{"formula": "Sr5BaS6", "sg": "C2/m", "case": "conduction-band electrons", "xc": "r²SCAN with spin–orbit coupling", "S (300 K, doping 1e+18 cm⁻³) [uV/K]": -499, "S (300 K, doping 1e+19 cm⁻³) [uV/K]": -303, "S (300 K, doping 1e+20 cm⁻³) [uV/K]": -127, "S (300 K, doping 1e+21 cm⁻³) [uV/K]": -30}
{"formula": "CrTeCl", "sg": "P3m1", "xc": "r²SCAN+rVV10", "in-plane electron effective mass m*ab [m₀]": 1.5}
{"formula": "amorphous gallium indium tin zinc oxide (In/(Ga+In+Sn+Zn) = 0.29, Sn/(Ga+In+Sn+Zn) = 0.21, Zn/(Ga+In+Sn+Zn) = 0.19)", "xc": "r²SCAN+rVV10", "remark": "a learned potential made the glass", "ion-clamped dielectric constant": 4.14, "static dielectric constant ε0": 13.7}
{"formula": "SnGe3S2Se2", "sg": "R3m", "case": "-1% (0001) biaxial strain", "xc": "r²SCAN", "remark": "doubtful: it relaxed to a cell whose proportions differ from the given one's by over 8%; without LO-TO splitting", "highest Γ-point phonon frequency [cm^-1]": 281}
{"formula": "ScCuCaTeS2", "sg": "Cmcm", "xc": "r²SCAN", "energy separation ΔE to the next valence band [eV]": 0.39}
{"formula": "ottemannite Sn2S3", "sg": "Pnma", "xc": "r²SCAN with spin–orbit coupling", "remark": "The undoped crystal's own electrons and holes change the coefficient by 10 μV/K or more up to 10¹⁹ per cm³ at 900 K, and the second set's often at heavier doping and lower temperature too. Those values hang on the gap, and on giving electrons and holes the same relaxation time. r2SCAN usually makes a gap too narrow. HSE06 gives these bands a gap of 1.23 eV", "600 K thermoelectric power (TEP) without doping [uV/K]": -188, "900 K thermoelectric power (TEP) without doping [uV/K]": -129}
{"formula": "Sr2PtHfO6", "sg": "C2/m", "xc": "r²SCAN", "Pt–O nearest-neighbor distance [angstrom]": 2.01, "Hf–O nearest-neighbor distance [angstrom]": 2.05, "Sr–O nearest-neighbor distance [angstrom]": 2.53}
{"formula": "GeSbP", "sg": "Pm", "xc": "r²SCAN+rVV10 and r²SCAN", "remark": "signs depend on the cell's orientation", "piezoelectric polarisation per unit strain, e11 [C m⁻²]": -0.43, "piezoelectric polarisation per unit strain, e12 [C m⁻²]": -0.15, "piezoelectric polarisation per unit strain, e13 [C m⁻²]": -0.03, "piezoelectric polarisation per unit strain, e15 [C m⁻²]": -0.04, "piezoelectric polarisation per unit strain, e24 [C m⁻²]": 0.06, "piezoelectric polarisation per unit strain, e26 [C m⁻²]": -0.07}
{"formula": "iron(II) niobate", "sg": "P42/mnm", "xc": "r²SCAN+U", "remark": "has imaginary modes", "lowest phonon frequency ω_min (imaginary shown as negative) [cm^-1]": -102, "highest lattice vibrational frequency [cm^-1]": 858}
{"formula": "Ca3SrN2F2", "sg": "R-3m", "xc": "HSE06", "E_f [eV per atom]": -2.00}
{"formula": "Sc3LaNa4Se8", "sg": "R-3m", "xc": "r²SCAN shifted to the HSE06 gap", "ordinary refractive index at 589 nm": 2.76, "index of refraction for c-polarized light (589 nm)": 2.49}
{"formula": "α′-Ag3In", "sg": "Pm-3m", "xc": "SG4", "density of states N(E) averaged over approximately EF ± 0.4 eV [states/eV per atom]": 0.311}
{"formula": "C6H12PN3S", "sg": "R3m", "xc": "r²SCAN+rVV10 shifted to the HSE06 gap", "ordinary refractive index at 589 nm": 1.73, "index of refraction for c-polarized light (589 nm)": 1.94}
{"formula": "Sn3GeO4", "sg": "R3", "xc": "SCAN0", "computed band gap Eg [eV]": 3.50}
{"formula": "VCoSr3O6", "sg": "R-3c", "xc": "PBE+U", "magnetic moment [μ_B/atom]": 0.18}
{"formula": "pyrochlore yttrium ruthenate", "case": "(110) facet, top layer half a plane of O, then half a plane of YRu, half a plane of O and YRuO3", "xc": "r²SCAN", "direction-averaged surface stress (tensile positive) [N/m]": 1.1}
{"formula": "Bi2Ba4O9", "sg": "P-1", "case": "positive charge carriers (holes)", "xc": "r²SCAN with spin–orbit coupling", "remark": "The undoped crystal's own electrons and holes change the coefficient by 10 μV/K or more up to 10¹⁸ per cm³ at 900 K, and the second set's often at heavier doping and lower temperature too. Those values hang on the gap, and on giving electrons and holes the same relaxation time. r2SCAN usually makes a gap too narrow; The holes are so heavy that they may hop rather than move in bands, which the calculation assumes", "S (600 K, doping 1e+18 cm⁻³) [uV/K]": 754, "S (600 K, doping 1e+19 cm⁻³) [uV/K]": 556, "S (600 K, doping 1e+20 cm⁻³) [uV/K]": 358, "S (600 K, doping 1e+21 cm⁻³) [uV/K]": 161}
{"formula": "MgGe2S2Se", "sg": "I4/mmm", "xc": "HSE06", "E_f [eV per atom]": -0.55}
{"formula": "AuSeO3", "sg": "P-1", "xc": "HSE06", "computed band gap Eg [eV]": 2.29}
{"formula": "FeNbP", "sg": "Pnma", "xc": "r²SCAN", "CIE L*": 80, "CIELAB a* (+ red, − green)": 0.00, "CIE b*": 4, "chroma C*": 4}
{"formula": "ScPtGe", "sg": "Pnma", "xc": "PBEsol with spin–orbit coupling", "phonon energy at which the cumulative resistivity at 77 K reaches 50% of its total [meV]": 9.8}
{"formula": "Bi2IrSe5", "sg": "C2/m", "xc": "HSE06+D3", "E_f [eV per atom]": -0.37}
{"formula": "Fe8MgSc3", "sg": "R3m", "xc": "r²SCAN", "ρλ along the worst axis [×10⁻¹⁶ Ω m²]": 21.8, "degree of transport spin polarisation [%]": 63}
{"formula": "RhTiTe4", "sg": "C2/m", "xc": "r²SCAN+rVV10", "wavelength at the reflectance minimum [nm]": 520, "reflectance at the dip minimum [%]": 42}